First-principles data

Y2Ti2O7 (C2/m), holes
functional: HSE06 + SOC
Seebeck coefficient α for a doping density of 1e+18/cm³ at 900 K: 825 μV/K
Seebeck coefficient α for a doping density of 1e+19/cm³ at 900 K: 626 μV/K
Seebeck coefficient α for a doping density of 1e+20/cm³ at 900 K: 429 μV/K
Seebeck coefficient α for a doping density of 1e+21/cm³ at 900 K: 238 μV/K

tetragonal Be1 Te4 Zn3 (No. 121), free holes
functional: r2SCAN + SOC
Seebeck coefficient α for a doping density of 1e+18/cm³ at 900 K: 609 μV/K
Seebeck coefficient α for a doping density of 1e+19/cm³ at 900 K: 412 μV/K
Seebeck coefficient α for a doping density of 1e+20/cm³ at 900 K: 223 μV/K
Seebeck coefficient α for a doping density of 1e+21/cm³ at 900 K: 85 μV/K

cubic Ag3 As1 S4 (No. 218), free holes
functional: HSE06 + SOC
Seebeck coefficient α for a doping density of 1e+18/cm³ at 900 K: 764 μV/K
Seebeck coefficient α for a doping density of 1e+19/cm³ at 900 K: 567 μV/K
Seebeck coefficient α for a doping density of 1e+20/cm³ at 900 K: 369 μV/K
Seebeck coefficient α for a doping density of 1e+21/cm³ at 900 K: 173 μV/K

orthorhombic Bi1 F6 La1 (No. 38), free holes
functional: HSE06 + SOC
Seebeck coefficient α for a doping density of 1e+18/cm³ at 900 K: 803 μV/K
Seebeck coefficient α for a doping density of 1e+19/cm³ at 900 K: 604 μV/K
Seebeck coefficient α for a doping density of 1e+20/cm³ at 900 K: 406 μV/K
Seebeck coefficient α for a doping density of 1e+21/cm³ at 900 K: 206 μV/K